Simulation summary

With DFT-r2SCAN, we obtain for ZnIrGe2 [Cmcm, no. 63] an electron occupation of the 4p subshell per germanium atom of 2.9 and a Ge 4p-band center vs. E_F (occupied states) of -4.41 eV.
With DFT-r2SCAN, we obtain for YbNiIn4 [Cmcm] an electron occupation of the 5s subshell per indium atom of 1.0, an In 5s-band center vs. E_F (occupied states) of -5.70 eV, an electron occupation of the 5p subshell per indium atom of 2.0 and an In 5p-band center vs. E_F (occupied states) of -3.26 eV.
With r²SCAN+rVV10, we obtain for HgAgTlBr4 [P2_1/m, no. 11] an electron occupation of the 6s subshell per thallium atom of 2.0, a Tl 6s-band center vs. VBM (occupied states) of -3.55 eV, an electron occupation of the 6p subshell per thallium atom of 0.8, an electron occupation of the 4d subshell per silver atom of 9.9, an Ag 4d-band center vs. VBM (occupied states) of -2.24 eV and an electron occupation of the 5d subshell per mercury atom of 10.
With DFT-r2SCAN, we obtain for Rh4NiGe2 [R-3m, no. 166] an electron occupation of the 4p subshell per germanium atom of 2.7 and a Ge 4p-band center vs. E_F (occupied states) of -4.34 eV.